Simulation summary

Calculations on tetragonal Br1 Cs1 I2 Pb1 (I4/mcm) with r²SCAN yield a r2SCAN gap without the coupling of 1.95 eV.

With r²SCAN, we obtain for orthorhombic Ag2 Ca1 (Cmcm) an interband ε2 (3 eV) of 2.3 and an interband ε2 (5 eV) of 4.0.

Calculations on electrons in GaGeAsS (P3m1) with HSE06+SOC yield a highest power factor over relaxation time (300 K) of 27 ×10¹⁰ W/(m K² s), a highest power factor over relaxation time (600 K) of 70 ×10¹⁰ W/(m K² s) and a highest power factor over relaxation time (900 K) of 110 ×10¹⁰ W/(m K² s).

Calculations on the (11-20) surface of SnGe3 (R-3) (5.2 Å film) with r2SCAN+SOC yield a density of states within about 0.2 eV of the Fermi level of 0.337 states/eV per atom.